{"compound": "SrNiPdBi₂", "space_group": "P2₁/m", "method": "r²SCAN", "reflectance at a wavelength of 450 nm [%]": 35, "reflectance at a wavelength of 550 nm [%]": 36, "reflectance at a wavelength of 633 nm [%]": 54, "reflectance at a wavelength of 650 nm [%]": 56}